Formula; Space group; Method; Remark; Unit cell volume [Å³]; Number of formula units Z; Volume per atom [Å³]
Bi2 O6 Pb1 Ru1; Pmm2, #25; SevenNet-0 (machine-learned potential); doubtful: it relaxed to a cell whose proportions differ from the given one's by over 8%; 165.7; 1; 16.57